Simulation summary

Compound & Symmetry & Case & Theory & Remark & Result \\
\hline
CrY$_2$SbO$_7$ & Imma & 300 K & r²SCAN+U & - & lattice thermal conductivity (a) 3.7 W/(m K); lattice thermal conductivity (b) 4.3 W/(m K); lattice thermal conductivity (c) 3.4 W/(m K) \\
Ir$_3$Nb & Pm$\bar{3}$m & 600 K & r2SCAN & metallic, and in good metals electrons carry most of the heat; by r2SCAN, their part is 94 W/(m K) at 300 K; the lattice part leaves out scattering by electrons, so may be too high & lattice thermal conductivity 13 W/(m K); isotopically pure lattice thermal conductivity 13 W/(m K); lattice thermal conductivity in 100 nm grains 10 W/(m K); lattice thermal diffusivity 4.6 mm²/s; isochoric heat capacity 2.76 MJ/(m³ K); heat capacity weighted anharmonic linewidth percent of frequency 0.62 \\
SrAl2TeO6 & C2/c & at 300 K & r2SCAN & - & lattice thermal conductivity (a) 5.5 W/(m K); lattice thermal conductivity (b) 4.7 W/(m K); lattice thermal conductivity (c) 6.0 W/(m K) \\
FeCo$_2$GeO$_6$ & R3 & 600 K & r²SCAN+U & - & lattice thermal conductivity 7.0 W/(m K); isotopically pure lattice thermal conductivity 7.0 W/(m K); lattice thermal conductivity in 100 nm grains 5.0 W/(m K); lattice thermal diffusivity 1.8 mm²/s; isochoric heat capacity 3.95 MJ/(m³ K); heat capacity weighted anharmonic linewidth percent of frequency 2.6 \\
γ-copper pyrovanadate & - & 300 K & r2SCAN & - & lattice thermal conductivity 2.9 W/(m K); isotopically pure lattice thermal conductivity 2.9 W/(m K); lattice thermal conductivity in 100 nm grains 2.3 W/(m K); lattice thermal diffusivity 1.1 mm²/s; isochoric heat capacity 2.53 MJ/(m³ K); heat capacity weighted anharmonic linewidth percent of frequency 3.0 \\
SnZnSbAs & I2$_1$2$_1$2$_1$ & 600 K & r²SCAN+rVV10 & - & lattice thermal conductivity (a) 5.3 W/(m K); lattice thermal conductivity (b) 5.1 W/(m K); lattice thermal conductivity (c) 4.8 W/(m K) \\
Ba3InCl3F6 & P63/m & at 300 K & r2SCAN & - & lattice thermal conductivity (a) 0.96 W/(m K); lattice thermal conductivity (b) 0.96 W/(m K); lattice thermal conductivity (c) 1.9 W/(m K) \\
BaNi2Sn2O7 & I4/mmm & at 600 K & r²SCAN+U & - & lattice thermal conductivity (a) 3.6 W/(m K); lattice thermal conductivity (b) 3.6 W/(m K); lattice thermal conductivity (c) 2.3 W/(m K) \\